DFT (PBEsol) run on tetragonal MgZn2Te3(100) slab in I-4m2, 8.7 Å film finished: surface formation energy = 0.33 J m-2
DFT (r2SCAN) run on tetragonal BaCu2As2(101) slab in I4/mmm, As-terminated, with Cu beneath finished: surface formation energy = 0.68 J m-2
DFT (r2SCAN) run on trigonal TbScAgGa3(10-13) slab in P3m1 finished: surface formation energy = 1.35 J m-2
DFT (r2SCAN) run on hexagonal Hf2In(20-21) slab in P63/mmc finished: surface formation energy = 1.60 J m-2
DFT (r2SCAN) run on orthorhombic Zn8In8Al7BO32(101) slab in Fmm2 finished: surface formation energy = 1.06 J m-2
r²SCAN+rVV10 run on monoclinic (NO)F·4HF(10-1) slab in Cc finished: surface formation energy = 0.25 J m-2
hybrid DFT (HSE06) run on tetragonal Nb3B2(101) slab in P4/mbm, 8.7 Å film (remark: doubtful: it includes the strain energy of another functional's geometry) finished: surface formation energy = 3.64 J m-2
DFT (r2SCAN) run on hexagonal Nb12InPbSi4C6(0001) slab in P-6 finished: surface formation energy = 1.61 J m-2